Computed values

formula & symmetry & case & method & remark & emission FWHM at 300 K for electron capture in charge state 0 [eV] \\
\hline
Ba$_{3}$As$_{2}$P$_{4}$O$_{16}$ & #15 & tin replacing arsenic & r²SCAN with HSE06 band edges & further charges may be stable & 0.83 \\